DFT results

crystal	space group	method	result
Y2AlSi2	Immm	r2SCAN	superconducting gap 0.052 meV; London penetration depth 58 nm; coherence length 1500 nm; Sommerfeld coefficient with phonon enhancement 7.8 mJ/(K² mol of formula units); states of both spins at Fermi level 0.48 per eV per atom; plasma energy 4.0 eV
rhombohedral La7MnCl12	R-3, rhombohedral	r2SCAN+rVV10	energy above hull 95 meV/atom; cohesive energy 4.66 eV/atom; density 3.76 g/cm³